Calculated properties

Calculations on Ag2Cr2GeS6 in C2/m (at 300 K) with r²SCAN yield a lattice thermal conductivity κL of an individual 100 nm crystallite along the a axis of 4.1 W/m·K, a grain-interior phonon thermal conductivity parallel to b at 100 nm grain size of 3.6 W/m·K and a lattice thermal conductivity along the c axis within a single 100 nm grain of 2.9 W/m·K.
With r²SCAN, we obtain for BaCoOS in Cmcm, no. 63 (at 600 kelvin) a lattice thermal conductivity κL of an individual 100 nm crystallite along the a axis of 1.4 W/m·K, a grain-interior phonon thermal conductivity parallel to b at 100 nm grain size of 1.1 W/m·K and a lattice thermal conductivity along the c axis within a single 100 nm grain of 1.8 W/m·K.
With r2SCAN+U, we obtain for Mn₂VO₃(PO₄) in Cm, no. 8 (at 300 kelvin) a lattice thermal conductivity κL of an individual 100 nm crystallite along the a axis of 2.0 W/m·K, a grain-interior phonon thermal conductivity parallel to b at 100 nm grain size of 2.1 W/m·K and a lattice thermal conductivity along the c axis within a single 100 nm grain of 2.4 W/m·K.
With r²SCAN, we obtain for B₂SO₆ in Ibam, no. 72 (at 300 kelvin) a lattice thermal conductivity κL of an individual 100 nm crystallite along the a axis of 6.0 W/m·K, a grain-interior phonon thermal conductivity parallel to b at 100 nm grain size of 5.9 W/m·K and a lattice thermal conductivity along the c axis within a single 100 nm grain of 8.4 W/m·K.
With r²SCAN, we obtain for Y₂TeO₆ in P2₁/c, no. 14 (at 300 kelvin) a lattice thermal conductivity κL of an individual 100 nm crystallite along the a axis of 3.6 W/m·K, a grain-interior phonon thermal conductivity parallel to b at 100 nm grain size of 3.1 W/m·K and a lattice thermal conductivity along the c axis within a single 100 nm grain of 2.0 W/m·K.
With r²SCAN, we obtain for NdHo₃S₆ in P2₁/m, no. 11 (at 600 kelvin) a lattice thermal conductivity κL of an individual 100 nm crystallite along the a axis of 1.1 W/m·K, a grain-interior phonon thermal conductivity parallel to b at 100 nm grain size of 1.8 W/m·K and a lattice thermal conductivity along the c axis within a single 100 nm grain of 1.3 W/m·K.
With r2SCAN+U, we obtain for Li2CoW2O8 in P-1 (at 300 K) a lattice thermal conductivity κL of an individual 100 nm crystallite along the a axis of 4.0 W/m·K, a grain-interior phonon thermal conductivity parallel to b at 100 nm grain size of 3.5 W/m·K and a lattice thermal conductivity along the c axis within a single 100 nm grain of 3.4 W/m·K.
Calculations on Ru₂Ge₃ in Pbcn, no. 60 (at 300 kelvin) with r²SCAN yield a lattice thermal conductivity κL of an individual 100 nm crystallite along the a axis of 1.9 W/m·K, a grain-interior phonon thermal conductivity parallel to b at 100 nm grain size of 1.9 W/m·K and a lattice thermal conductivity along the c axis within a single 100 nm grain of 2.4 W/m·K.
With r²SCAN, we obtain for KPrF₄ in Pnma, no. 62 (at 300 kelvin) a lattice thermal conductivity κL of an individual 100 nm crystallite along the a axis of 1.9 W/m·K, a grain-interior phonon thermal conductivity parallel to b at 100 nm grain size of 3.3 W/m·K and a lattice thermal conductivity along the c axis within a single 100 nm grain of 1.2 W/m·K.
Calculations on ZnP in P-1 (at 300 K) with r²SCAN yield a lattice thermal conductivity κL of an individual 100 nm crystallite along the a axis of 4.3 W/m·K, a grain-interior phonon thermal conductivity parallel to b at 100 nm grain size of 5.2 W/m·K and a lattice thermal conductivity along the c axis within a single 100 nm grain of 2.4 W/m·K.
Calculations on monoclinic samarium orthoniobate (at 300 kelvin) with r²SCAN yield a lattice thermal conductivity κL of an individual 100 nm crystallite along the a axis of 3.4 W/m·K, a grain-interior phonon thermal conductivity parallel to b at 100 nm grain size of 2.7 W/m·K and a lattice thermal conductivity along the c axis within a single 100 nm grain of 3.7 W/m·K.
Calculations on Gd₂MoO₆ in I4₁/acd, no. 142 (at 300 kelvin) with r²SCAN yield a lattice thermal conductivity κL of an individual 100 nm crystallite along the a axis of 3.1 W/m·K, a grain-interior phonon thermal conductivity parallel to b at 100 nm grain size of 3.1 W/m·K and a lattice thermal conductivity along the c axis within a single 100 nm grain of 1.5 W/m·K.
Calculations on BiAuO₃ in Pnma, no. 62 (at 600 kelvin) with r2SCAN+rVV10 yield a lattice thermal conductivity κL of an individual 100 nm crystallite along the a axis of 1.0 W/m·K, a grain-interior phonon thermal conductivity parallel to b at 100 nm grain size of 4.0 W/m·K and a lattice thermal conductivity along the c axis within a single 100 nm grain of 2.9 W/m·K.
Calculations on Sr₂BN₂Cl in Pnma, no. 62 (at 300 kelvin) with r²SCAN yield a lattice thermal conductivity κL of an individual 100 nm crystallite along the a axis of 1.4 W/m·K, a grain-interior phonon thermal conductivity parallel to b at 100 nm grain size of 2.8 W/m·K and a lattice thermal conductivity along the c axis within a single 100 nm grain of 1.1 W/m·K.
With r²SCAN, we obtain for Ba₄Nb₂WO₁₂ in R3m, no. 160 (at 600 kelvin) a lattice thermal conductivity κL of an individual 100 nm crystallite along the a axis of 1.6 W/m·K, a grain-interior phonon thermal conductivity parallel to b at 100 nm grain size of 1.6 W/m·K and a lattice thermal conductivity along the c axis within a single 100 nm grain of 1.0 W/m·K.
Calculations on Pb₂Cu(BO₃)₂ in P2₁/c, no. 14 (at 300 kelvin) with r²SCAN yield a lattice thermal conductivity κL of an individual 100 nm crystallite along the a axis of 1.3 W/m·K, a grain-interior phonon thermal conductivity parallel to b at 100 nm grain size of 1.3 W/m·K and a lattice thermal conductivity along the c axis within a single 100 nm grain of 1.2 W/m·K.
With r²SCAN, we obtain for pseudo-hollandite RbCr₅Se₈ (at 600 kelvin) a lattice thermal conductivity κL of an individual 100 nm crystallite along the a axis of 0.81 W/m·K, a grain-interior phonon thermal conductivity parallel to b at 100 nm grain size of 1.8 W/m·K and a lattice thermal conductivity along the c axis within a single 100 nm grain of 0.61 W/m·K.
With r²SCAN, we obtain for KV5S8 in Cm (at 600 K) a lattice thermal conductivity κL of an individual 100 nm crystallite along the a axis of 1.1 W/m·K, a grain-interior phonon thermal conductivity parallel to b at 100 nm grain size of 2.6 W/m·K and a lattice thermal conductivity along the c axis within a single 100 nm grain of 0.97 W/m·K.
Calculations on PbFeP₂O₇ in P2₁/c, no. 14 (at 600 kelvin) with r2SCAN+U yield a lattice thermal conductivity κL of an individual 100 nm crystallite along the a axis of 0.78 W/m·K, a grain-interior phonon thermal conductivity parallel to b at 100 nm grain size of 1.1 W/m·K and a lattice thermal conductivity along the c axis within a single 100 nm grain of 0.74 W/m·K.
Calculations on BaCuCrTe₃ in P2₁/m, no. 11 (at 300 kelvin) with r2SCAN+rVV10 yield a lattice thermal conductivity κL of an individual 100 nm crystallite along the a axis of 0.84 W/m·K, a grain-interior phonon thermal conductivity parallel to b at 100 nm grain size of 2.1 W/m·K and a lattice thermal conductivity along the c axis within a single 100 nm grain of 0.87 W/m·K.
Calculations on TiTa3O6 in R-3 (at 600 K) with r2SCAN+U yield a lattice thermal conductivity κL of an individual 100 nm crystallite along the a axis of 2.8 W/m·K, a grain-interior phonon thermal conductivity parallel to b at 100 nm grain size of 2.8 W/m·K and a lattice thermal conductivity along the c axis within a single 100 nm grain of 3.6 W/m·K.
Calculations on SrCaLaBiO₆ in Pc, no. 7 (at 300 kelvin) with r²SCAN yield a lattice thermal conductivity κL of an individual 100 nm crystallite along the a axis of 1.8 W/m·K, a grain-interior phonon thermal conductivity parallel to b at 100 nm grain size of 1.7 W/m·K and a lattice thermal conductivity along the c axis within a single 100 nm grain of 1.7 W/m·K.
With r²SCAN, we obtain for AgBiOF2 in Cmcm (at 300 K) a lattice thermal conductivity κL of an individual 100 nm crystallite along the a axis of 2.1 W/m·K, a grain-interior phonon thermal conductivity parallel to b at 100 nm grain size of 0.96 W/m·K and a lattice thermal conductivity along the c axis within a single 100 nm grain of 1.9 W/m·K.
With r2SCAN+U, we obtain for CoAuO2 in R-3m (at 600 K) a lattice thermal conductivity κL of an individual 100 nm crystallite along the a axis of 26 W/m·K, a grain-interior phonon thermal conductivity parallel to b at 100 nm grain size of 26 W/m·K and a lattice thermal conductivity along the c axis within a single 100 nm grain of 9.8 W/m·K.
With r²SCAN, we obtain for BaMg₃TiN₄ in Cm, no. 8 (at 600 kelvin) a lattice thermal conductivity κL of an individual 100 nm crystallite along the a axis of 2.7 W/m·K, a grain-interior phonon thermal conductivity parallel to b at 100 nm grain size of 4.7 W/m·K and a lattice thermal conductivity along the c axis within a single 100 nm grain of 2.6 W/m·K.
With r2SCAN+rVV10, we obtain for ZrSeS in P2₁/m, no. 11 (at 300 kelvin) a lattice thermal conductivity κL of an individual 100 nm crystallite along the a axis of 6.1 W/m·K, a grain-interior phonon thermal conductivity parallel to b at 100 nm grain size of 6.7 W/m·K and a lattice thermal conductivity along the c axis within a single 100 nm grain of 1.1 W/m·K.
With r²SCAN, we obtain for painite (CaAl₉ZrO₁₅(BO₃)) (at 300 kelvin) a lattice thermal conductivity κL of an individual 100 nm crystallite along the a axis of 3.9 W/m·K, a grain-interior phonon thermal conductivity parallel to b at 100 nm grain size of 3.9 W/m·K and a lattice thermal conductivity along the c axis within a single 100 nm grain of 6.3 W/m·K.
With r²SCAN, we obtain for Y₂VO₄(PO₄) in I4̄m2, no. 119 (at 300 kelvin) a lattice thermal conductivity κL of an individual 100 nm crystallite along the a axis of 5.4 W/m·K, a grain-interior phonon thermal conductivity parallel to b at 100 nm grain size of 5.4 W/m·K and a lattice thermal conductivity along the c axis within a single 100 nm grain of 7.8 W/m·K.
Calculations on NaNd2OsO6 in P21/c (at 600 K) with r²SCAN yield a lattice thermal conductivity κL of an individual 100 nm crystallite along the a axis of 1.5 W/m·K, a grain-interior phonon thermal conductivity parallel to b at 100 nm grain size of 1.6 W/m·K and a lattice thermal conductivity along the c axis within a single 100 nm grain of 1.3 W/m·K.
With r2SCAN+rVV10, we obtain for MoTe2 in P-6m2 (at 600 K) a lattice thermal conductivity κL of an individual 100 nm crystallite along the a axis of 8.1 W/m·K, a grain-interior phonon thermal conductivity parallel to b at 100 nm grain size of 8.1 W/m·K and a lattice thermal conductivity along the c axis within a single 100 nm grain of 0.30 W/m·K.
With r²SCAN, we obtain for arsenopyrite-type RuSbTe (at 300 kelvin) a lattice thermal conductivity κL of an individual 100 nm crystallite along the a axis of 8.9 W/m·K, a grain-interior phonon thermal conductivity parallel to b at 100 nm grain size of 9.5 W/m·K and a lattice thermal conductivity along the c axis within a single 100 nm grain of 9.1 W/m·K.
With r²SCAN, we obtain for NaCe₃GeS₇ in P6₃, no. 173 (at 300 kelvin) a lattice thermal conductivity κL of an individual 100 nm crystallite along the a axis of 1.1 W/m·K, a grain-interior phonon thermal conductivity parallel to b at 100 nm grain size of 1.1 W/m·K and a lattice thermal conductivity along the c axis within a single 100 nm grain of 1.7 W/m·K.